Calculated properties

carbon (space group Fd-3m), S on a lattice site paired with P on a lattice site; DFT-HSE06; metastable transition level ε(1+/0) measured from the VBM 3.98 eV; metastable donor ionization energy (1+/0) 1.32 eV; metastable acceptor ionization energy (0/1-) 3.72 eV; metastable transition level ε(0/1-) measured down from the CBM 1.59 eV
HfZrO4 (space group Pc), La on Hf's site next to Sc on Hf's site, an ordered alloy; DFT-HSE06; metastable transition level ε(1-/2-) measured from the VBM 1.07 eV; metastable transition level ε(1-/2-) measured down from the CBM 4.51 eV